DFT results

BaZrO3 (I4/mcm), neutral Ba vacancy, 30-atom cell, from the pure elements / MACE-MPA-0 (machine-learned potential) / defect formation energy: 8.0 eV